Computed values

| formula | space group | functional | elastic constant C<sub>11</sub> [GPa] | elastic constant C<sub>12</sub> [GPa] | elastic constant C<sub>13</sub> [GPa] | elastic constant C<sub>33</sub> [GPa] | elastic constant C<sub>44</sub> [GPa] |
|---|---|---|---|---|---|---|---|
| Ag<sub>5</sub>Co<sub>3</sub>F<sub>12</sub> | #189 | r²SCAN+U | 85.7 | 55.5 | 55.4 | 109 | 19.1 |